compound & space group & method & calculated electronic band gap [eV] \\
\hline
ScCoAs & Pnma & r2SCAN meta-GGA & 0.00 \\
HfRh$_{2}$Si & Fm$\bar{3}$m & r2SCAN meta-GGA & 0.00 \\